First-principles data

Task: estimate the r²SCAN+rVV10 result for ordered CdSe1.5S0.5 (P2_1) (temperature: 300).
Answer: c-axis lattice thermal conductivity at 300 K from the Boltzmann transport equation with r2SCAN 1.65 W m⁻¹ K⁻¹

Q: What does r²SCAN+rVV10 give for ThCu2P2 (thorium copper phosphide) (P-3m1) (temperature: 300, grain: 50)?
A: The c-axis lattice thermal conductivity at 300 K from the Boltzmann transport equation with r2SCAN is 5.58 W m⁻¹ K⁻¹ and the fraction of lattice thermal conductivity κ_L retained in 50 nm grains at 300 K in r2SCAN with van der Waals interactions is 52 %.

Task: estimate the r²SCAN+rVV10 result for ordered Ga0.5Al0.5Sb (P-4m2) (temperature: 300).
Answer: c-axis lattice thermal conductivity at 300 K from the Boltzmann transport equation with r2SCAN 39.04 W m⁻¹ K⁻¹

Q: What does DFT (r2SCAN) give for LaRu3IrSb12 (lanthanum ruthenium iridium antimonide) (R-3) (temperature: 300)?
A: The c-axis lattice thermal conductivity at 300 K from the Boltzmann transport equation with r2SCAN is 2.33 W m⁻¹ K⁻¹.